Crystal & Symmetry & Theory & Result \\
\hline
hexagonal AlVC2 & P63mc, #186 & PET-OMat-S (machine-learned potential) & conventional cell volume 94.55 Å³; number of formula units Z 2; volume per atom 11.82 Å³ \\
rhombohedral Ti4SiC3 & R-3m, #166 & r2SCAN & volume of the unit cell (hexagonal axes) 553.4 Å³; number of atoms in the cell 48 \\
γ-copper(I) bromide & - & MS2 & unit cell volume (Z = 4) 181.3 Å³ \\
monoclinic Cu6Cr3RhMo4O24 & C2/c, #15 & r2SCAN & unit cell volume 1576 Å³; number of atoms in the cell 152 \\